Computed values

Calculations on Ti<sub>6</sub>CO<sub>2</sub> in P-31m with r2SCAN meta-GGA yield a percent a-axis strain at 1% volumetric strain of 0.33 and a Δc/c (%) per 1% ΔV/V of 0.34. With r²SCAN+rVV10, we obtain for CdI2-type TiTe<sub>2</sub> a percent a-axis strain at 1% volumetric strain of 0.17 and a Δc/c (%) per 1% ΔV/V of 0.65. With r2SCAN meta-GGA, we obtain for 6H-CaAlSi (remark: In frozen waves, with the same functional and other k-points, the mode nearest to the one at 30 cm⁻¹ lies at 45, so that frequency is doubtful; In frozen waves, with the same functional and other k-points, the mode nearest to the one at 31 cm⁻¹ lies at 45, so that frequency is doubtful) a percent a-axis strain at 1% volumetric strain of 0.18 and a Δc/c (%) per 1% ΔV/V of 0.63. With r2SCAN meta-GGA, we obtain for CaCuAs<sub>2</sub>O<sub>7</sub> in P2<sub>1</sub>/c a percent a-axis strain at 1% volumetric strain of 0.31, a Δb/b (%) per 1% ΔV/V of 0.22 and a Δc/c (%) per 1% ΔV/V of 0.42. With r2SCAN meta-GGA, we obtain for Bi2O2(SO3) in P1 a percent a-axis strain at 1% volumetric strain of 0.33, a Δb/b (%) per 1% ΔV/V of 0.36 and a Δc/c (%) per 1% ΔV/V of 0.24. Calculations on delta′-SrSiO<sub>3</sub> with r2SCAN meta-GGA yield a percent a-axis strain at 1% volumetric strain of 0.28, a Δb/b (%) per 1% ΔV/V of 0.39 and a Δc/c (%) per 1% ΔV/V of 0.25.